When C6H6CaCl2N2O in Pc is calculated with r2SCAN+rVV10, the layer thickness between outermost nuclei is 11.16 Å, the layer spacing in the crystal is 8.15 Å and the shortest contact between layers is 2.29 Å.